Calculated properties

## Sc2AlN3 (I4/mmm)
PET-OMat-S (machine-learned potential) results
cell volume (Z = 2): 128.1 Å³

## PdPtSn4 (P4/mmm)
mBEEF results
volume of the conventional unit cell: 133.6 Å³
number of atoms in the cell: 6

## Zr4Co2Cd2In3 (P2/m)
r²SCAN results
unit cell volume (11 atoms): 221.8 Å³

## HgSb2 (P-3m1)
GGA-PBEsol results
unit cell volume (3 atoms): 83.13 Å³
volume per atom: 27.71 Å³